Computed values

When Al0.74Si0.18Y0.08O1.59 glass is calculated with r2SCAN+rVV10 (remark: a learned potential made the glass), the mass per unit volume is 3.210 g cm⁻³, the tensile modulus is 132.706 GPa, the avg. CN of cations is 4.628, the average distance between bonded atoms is 1.842 Å and the formation energy per atom (E_form) is -3.217 eV atom⁻¹.

When GePt5 (space group Cmmm, orthorhombic) is calculated with PBEsol, the crystal density is 19.43 g cm⁻³, the average nearest-neighbor distance is 2.714 Å, the lattice parameter along the a axis is 3.924 Å, the b lattice parameter is 11.57 Å, the cell length c is 3.945 Å and the ⟨d⟩ from the Pt site to its 12 NNs is 2.769 Å.

We ran r2SCAN+rVV10 on Ba0.34Zr0.08Te0.58O1.66 glass (remark: a learned potential made the glass) and found that its volumetric mass density is 5.28 g cm⁻³.

We ran r2SCAN+rVV10 on CdPb3S4 (space group Pm-3m, cubic) and found that its crystal density is 7.23 g cm⁻³, its formation energy with respect to competing phases is 68 meV per atom, its E_coh per atom is 3.50 eV atom⁻¹ and its density of states at the Fermi energy is 0.06 per eV per atom.

We ran r²SCAN on glassy Fe0.73Cr0.06Si0.05B0.16 (remark: a learned potential made the glass) and found that its volumetric mass density is 7.15 g cm⁻³.

We ran r²SCAN on Y3IrO6 (space group R-3) and found that its crystal density is 6.83 g cm⁻³, its formation energy with respect to competing phases is 78 meV per atom and its E_coh per atom is 6.70 eV atom⁻¹.

When Li2O2 (space group C2/m, monoclinic) is calculated with r²SCAN, the crystal density is 2.17 g cm⁻³ and the E_coh per atom is 3.71 eV atom⁻¹. Experiment gives Li2O2 (hexagonal, P63/mmc) a density of 2.31 g/cm³ (298 K).

When FeSi3Ta4 (space group I4/mcm, tetragonal) is calculated with r²SCAN, the crystal density is 11.97 g cm⁻³, the E_coh per atom is 6.85 eV atom⁻¹ and the density of states at the Fermi energy is 0.464 per eV per atom.

We ran r²SCAN on Cu2MgZn (space group P4/mmm, tetragonal) and found that its crystal density is 6.613 g cm⁻³, its average nearest-neighbor distance is 2.624 Å, its lattice parameter along the a axis is 4.007 Å, its cell length c is 3.390 Å and its ⟨d⟩ from the Cu site to its 12 NNs is 2.694 Å.

We ran r2SCAN+rVV10 on MgSc2Te4 (space group C2/m, monoclinic) and found that its crystal density is 5.16 g cm⁻³ and its E_coh per atom is 4.22 eV atom⁻¹.

When O4TiW (space group C2/m, monoclinic) is calculated with r2SCAN+rVV10, the crystal density is 7.73 g cm⁻³, the formation energy with respect to competing phases is 20 meV per atom, the E_coh per atom is 6.86 eV atom⁻¹ and the density of states at the Fermi energy is 0.12 per eV per atom.

We ran PBEsol on RuSc6Se2 (space group P-62m, hexagonal) and found that its crystal density is 5.05 g cm⁻³, its formation energy with respect to competing phases is 43 meV per atom and its density of states at the Fermi energy is 0.90 per eV per atom.

When amorphous As45In15Se40 is calculated with r2SCAN+rVV10 (remark: a learned potential made the glass), the volumetric mass density is 4.97 g cm⁻³.

When Ba2MgN3Sm (space group Pc, monoclinic) is calculated with r²SCAN, the crystal density is 5.86 g cm⁻³ and the formation energy with respect to competing phases is 99 meV per atom.

When Cd2MgPd (space group P4/mmm, tetragonal) is calculated with PBEsol, the crystal density is 8.32 g cm⁻³, the formation energy with respect to competing phases is 25 meV per atom and the density of states at the Fermi energy is 0.30 per eV per atom.

When NiSe5Te (space group Immm, orthorhombic) is calculated with r2SCAN+rVV10, the crystal density is 6.23 g cm⁻³, the formation energy with respect to competing phases is 174 meV per atom, the E_coh per atom is 2.97 eV atom⁻¹ and the density of states at the Fermi energy is 0.37 per eV per atom.

We ran r2SCAN+rVV10 on BiScSe (space group P4/nmm, tetragonal) and found that its crystal density is 7.31 g cm⁻³, its formation energy with respect to competing phases is 112 meV per atom, its E_coh per atom is 4.34 eV atom⁻¹ and its density of states at the Fermi energy is 0.46 per eV per atom.

We ran r²SCAN on HfRh12Y2Zr (space group I4/mmm, tetragonal) and found that its crystal density is 11.14 g cm⁻³, its average nearest-neighbor distance is 2.749 Å, its lattice parameter along the a axis is 7.970 Å, its cell length c is 7.896 Å and its ⟨d⟩ from the Y site to its 12 NNs is 2.846 Å.

When Ni4P4Ta5 (space group I4/m, tetragonal) is calculated with r²SCAN, the crystal density is 12.25 g cm⁻³, the formation energy with respect to competing phases is -49 meV per atom, the E_coh per atom is 6.38 eV atom⁻¹ and the density of states at the Fermi energy is 0.35 per eV per atom.

When BaNiO2 (space group P4/nmm) is calculated with r2SCAN+U, the crystal density is 6.37 g cm⁻³.

When C3Ge3Sb2 (space group P-3m1, trigonal) is calculated with r2SCAN+rVV10, the crystal density is 4.63 g cm⁻³, the formation energy with respect to competing phases is 156 meV per atom, the E_coh per atom is 4.96 eV atom⁻¹ and the density of states at the Fermi energy is 0.36 per eV per atom.

When ScCuIn2 (space group I4/mmm) is calculated with r2SCAN+rVV10, the crystal density is 7.34 g cm⁻³, the formation energy with respect to competing phases is 11 meV per atom, the E_coh per atom is 3.80 eV atom⁻¹ and the density of states at the Fermi energy is 0.28 per eV per atom.

We ran r²SCAN on Be2CaP2 (space group P-3m1, trigonal) and found that its crystal density is 2.49 g cm⁻³, its formation energy with respect to competing phases is -120 meV per atom and its E_coh per atom is 4.15 eV atom⁻¹.

We ran r²SCAN on Re2Si (space group Cmcm, orthorhombic) and found that its crystal density is 16.32 g cm⁻³, its formation energy with respect to competing phases is 125 meV per atom, its E_coh per atom is 6.71 eV atom⁻¹ and its density of states at the Fermi energy is 0.59 per eV per atom.

We ran r²SCAN on BiC2Ti3 (space group P63/mmc, hexagonal) and found that its crystal density is 7.48 g cm⁻³, its formation energy with respect to competing phases is 53 meV per atom, its E_coh per atom is 6.00 eV atom⁻¹ and its density of states at the Fermi energy is 0.49 per eV per atom.

We ran a learned potential on Si0.69Al0.31O1.845 glass and found that its density (d) is 2.309 g cm⁻³, its number density n is 69.097 atoms/nm³ and its cation coordination number (average) is 4.044.

We ran r²SCAN on CuB6Se2 (space group Aea2) and found that its crystal density is 4.21 g cm⁻³, its formation energy with respect to competing phases is -63 meV per atom and its E_coh per atom is 5.34 eV atom⁻¹.

We ran r²SCAN on B3CuNb5 (space group P-1, triclinic) and found that its crystal density is 7.97 g cm⁻³, its formation energy with respect to competing phases is 51 meV per atom, its E_coh per atom is 6.62 eV atom⁻¹ and its density of states at the Fermi energy is 0.40 per eV per atom.

When SnBi6Sb2Se (space group Imm2) is calculated with r2SCAN+rVV10, the crystal density is 8.49 g cm⁻³, the E_coh per atom is 2.77 eV atom⁻¹ and the density of states at the Fermi energy is 0.05 per eV per atom.

When amorphous Zr35Ta28Nb27Ge10 oxide is calculated with r2SCAN+rVV10 (remark: a learned potential made the glass), the mass per unit volume is 5.723 g cm⁻³, the tensile modulus is 99.376 GPa, the avg. CN of cations is 5.786, the average distance between bonded atoms is 2.015 Å and the formation energy per atom (E_form) is -3.058 eV atom⁻¹.

When As0.27Te0.642Se0.088 glass is calculated with a learned potential, the density (d) is 5.428 g cm⁻³, the number density n is 29.956 atoms/nm³ and the ⟨r⟩ is 2.487.

When Sc3Bi2Te (space group I4/mmm) is calculated with r²SCAN, the crystal density is 7.09 g cm⁻³, the formation energy with respect to competing phases is 26 meV per atom, the E_coh per atom is 4.15 eV atom⁻¹ and the density of states at the Fermi energy is 0.38 per eV per atom.